Simulation summary

r2SCAN+rVV10 run on C₇H₉CuNO₇P₂ in P1̄ finished: electron occupation of the 2p subshell per nitrogen atom = 3.4, DOS-weighted average of E − E_VBM over occupied N 2p states = -7.01 eV, electron occupation of the 1s subshell per hydrogen atom = 0.6, DOS-weighted average of E − E_VBM over occupied H 1s states = -6.26 eV, electron occupation of the 3d subshell per copper atom = 9.2, DOS-weighted average of E − E_VBM over occupied Cu 3d states = -1.96 eV